Calculated properties

At the r2SCAN with HSE06 band edges level, a native aluminum interstitial in Ba₃AlF₉ [Pnma] (remark: further charges may be stable) shows an unpaired electron count at charge +3 of 0.00, an unpaired electron count at charge 0 of 1, an unpaired electron count at charge -1 of 2, an unpaired electron count at charge -2 of 1 and an unpaired electron count at charge -3 of 0.00. According to r2SCAN+rVV10 with HSE06 band edges, zinc on the copper site in KCuS [Pnma] has an unpaired electron count at charge +1 of 0.00, an unpaired electron count at charge 0 of 1 and an unpaired electron count at charge -1 of 0.00. According to r2SCAN with HSE06 band edges, a phosphorus monovacancy in ordered ZnSiAs₁.₅P₀.₅ [C2] (remark: further charges may be stable) has an unpaired electron count at charge +1 of 0.00, an unpaired electron count at charge -1 of 0.00 and an unpaired electron count at charge -2 of 1. At the r2SCAN with HSE06 band edges level, a beryllium monovacancy in SrBe₂N₂ [I4/mcm] shows an unpaired electron count at charge +4 of 0.00, an unpaired electron count at charge +3 of 1, an unpaired electron count at charge +2 of 0.00, an unpaired electron count at charge 0 of 2, an unpaired electron count at charge -1 of 1 and an unpaired electron count at charge -2 of 0.00. At the r2SCAN with HSE06 band edges level, a germanium monovacancy in cubic In₂Ge₂O₇ shows an unpaired electron count at charge +3 of 3, an unpaired electron count at charge +2 of 0.00, an unpaired electron count at charge 0 of 0.00, an unpaired electron count at charge -2 of 0.00 and an unpaired electron count at charge -4 of 0.00. At the r2SCAN+rVV10 with HSE06 band edges level, a hydrogen interstitial defect in Cu₂ZrTe₃ [C2/m] shows an unpaired electron count at charge 0 of 1 and an unpaired electron count at charge -1 of 0.00. At the r2SCAN+rVV10 with HSE06 band edges level, I vacancy in Tc3Se4I [P21/c] shows an unpaired electron count at charge +1 of 0.00, an unpaired electron count at charge 0 of 1 and an unpaired electron count at charge -1 of 2. According to r2SCAN with HSE06 band edges, nitrogen on the sulfur site in NdEr₃S₆ [P2₁/m] (site 2e at 0.39 0.25 0.56) (remark: further charges may be stable) has an unpaired electron count at charge 0 of 1 and an unpaired electron count at charge -1 of 0.00. At the r2SCAN with HSE06 band edges level, a nitrogen monovacancy in ordered In₀.₅Ga₀.₅N [I4̄2d] (remark: further charges may be stable) shows an unpaired electron count at charge +3 of 0.00, an unpaired electron count at charge +2 of 1 and an unpaired electron count at charge +1 of 0.00. At the r2SCAN with HSE06 band edges level, nitrogen on the arsenic site in boron subarsenide (B₆As) shows an unpaired electron count at charge 0 of 0.00, an unpaired electron count at charge -1 of 1 and an unpaired electron count at charge -2 of 0.00. According to r2SCAN with HSE06 band edges, F vacancy in BaCa2(CO3)2F2 [Cmcm] (remark: further charges may be stable) has an unpaired electron count at charge +1 of 0.00, an unpaired electron count at charge 0 of 1 and an unpaired electron count at charge -1 of 0.00. According to r2SCAN+rVV10 with HSE06 band edges, chlorine on the oxygen site in Pd(NO₃)₂ [P2₁/c] (site 4e at 0.03 0.19 0.21) has an unpaired electron count at charge +1 of 0.00, an unpaired electron count at charge 0 of 1 and an unpaired electron count at charge -1 of 0.00. At the r2SCAN with HSE06 band edges level, C vacancy in T2-MgAl2C2 [P-3m1] shows an unpaired electron count at charge +2 of 0.00, an unpaired electron count at charge +1 of 1, an unpaired electron count at charge 0 of 2, an unpaired electron count at charge -1 of 1 and an unpaired electron count at charge -2 of 0.00. At the r2SCAN with HSE06 band edges level, a scandium monovacancy in Au₃ScO₆ [P1̄] shows an unpaired electron count at charge -1 of 2, an unpaired electron count at charge -2 of 1 and an unpaired electron count at charge -3 of 0.00. According to r2SCAN with HSE06 band edges, magnesium on the lanthanum site in La₃YO₆ [Ia3̄] has an unpaired electron count at charge +2 of 1, an unpaired electron count at charge +1 of 0.00, an unpaired electron count at charge 0 of 1 and an unpaired electron count at charge -1 of 0.00. At the r2SCAN+rVV10 with HSE06 band edges level, F on S's site in Mo2Se3S [P3m1] shows an unpaired electron count at charge +1 of 0.00 and an unpaired electron count at charge 0 of 1. At the r2SCAN+rVV10 with HSE06 band edges level, sulfur on the fluorine site in CH₁₀AlFN₂O₆P₂ [Cmcm] shows an unpaired electron count at charge +3 of 0.00, an unpaired electron count at charge +2 of 1, an unpaired electron count at charge +1 of 0.00, an unpaired electron count at charge 0 of 1 and an unpaired electron count at charge -1 of 0.00. According to r2SCAN with HSE06 band edges, magnesium on the scandium site in RbBaScSi₃O₉ [P2₁/c] (remark: further charges may be stable) has an unpaired electron count at charge 0 of 1 and an unpaired electron count at charge -1 of 0.00. According to r2SCAN with HSE06 band edges, a gallium monovacancy in defect chalcopyrite ZnGa₂Se₄ [I4̄] (site 2b at 0 0 0.5) (remark: further charges may be stable) has an unpaired electron count at charge +3 of 0.00, an unpaired electron count at charge +2 of 1, an unpaired electron count at charge +1 of 0.00, an unpaired electron count at charge -1 of 2, an unpaired electron count at charge -2 of 1 and an unpaired electron count at charge -3 of 0.00. At the r2SCAN with HSE06 band edges level, interstitial Ga in zinc-blende GaP [F-43m] shows an unpaired electron count at charge +2 of 1 and an unpaired electron count at charge +1 of 0.00. According to r2SCAN+rVV10 with HSE06 band edges, tin on the indium site in ordered AgInTe₁.₅S₀.₅ [C2] has an unpaired electron count at charge +1 of 0.00, an unpaired electron count at charge 0 of 1 and an unpaired electron count at charge -1 of 0.00. According to r2SCAN+rVV10 with HSE06 band edges, Li vacancy in CsLiHgTe2 [I-4m2] (remark: further charges may be stable) has an unpaired electron count at charge 0 of 1 and an unpaired electron count at charge -1 of 0.00. According to r2SCAN+rVV10 with HSE06 band edges, a sulfur monovacancy in B1 SrS (remark: further charges may be stable) has an unpaired electron count at charge +2 of 0.00, an unpaired electron count at charge +1 of 1 and an unpaired electron count at charge 0 of 0.00. According to r2SCAN with HSE06 band edges, a scandium-on-aluminum antisite defect in orthorhombic perovskite ScAlO₃ has an unpaired electron count at charge 0 of 0.00, an unpaired electron count at charge -1 of 1 and an unpaired electron count at charge -2 of 2.